compound	space group	theory	result
tetragonal La2Pd3PtSi4	P-4m2	r²SCAN	DOS at EF with SOC 0.50 per eV per atom
Mg3Hf2NbN6	C2/m	r²SCAN	DOS at EF with SOC 0.16 per eV per atom; E_coh (SOC) 5.86 eV/atom